[LDA] TaNbWMo in I4/mmm: conventional cell volume = 258.0 Å³, number of atoms in the cell = 16, volume per atom = 16.12 Å³
[HSE06] OsTlCl6 in R-3m: conventional cell volume (hexagonal axes, Z = 3) = 728.2 Å³
[rev-vdW-DF2] Bi3Se4 in R-3m: conventional cell volume (hexagonal axes) = 611.7 Å³, number of atoms in the cell = 21
[r2SCAN] NbIrAl2 in I-4m2: conventional cell volume = 122.3 Å³, number of atoms in the cell = 8, volume per atom = 15.29 Å³
[r²SCAN+rVV10] olivine-type Tm2ZnS4: conventional cell volume (28 atoms) = 637.0 Å³, volume per atom = 22.75 Å³
[PBEsol] Au3Ge in Pm-3m: conventional cell volume (Z = 1) = 69.41 Å³
[r2SCAN] Cr3ZnSb3Te in P3m1: conventional cell volume = 184.6 Å³, number of atoms in the cell = 8
[r2SCAN] LiGaSSe in Cc: conventional cell volume = 345.7 Å³, number of atoms in the cell = 16
[r²SCAN+rVV10] Mg2MnAl2N5 in C2: conventional cell volume (20 atoms) = 223.8 Å³
[r2SCAN] ZrPtSi in F-43m: conventional cell volume (12 atoms) = 227.6 Å³
[r2SCAN] lutetium monosilicide (LuSi) in Cmcm: conventional cell volume (Z = 4) = 158.7 Å³, volume per atom = 19.83 Å³
[r2SCAN] La4O4Se2S in Amm2: conventional cell volume (Z = 2) = 455.8 Å³, volume per atom = 20.72 Å³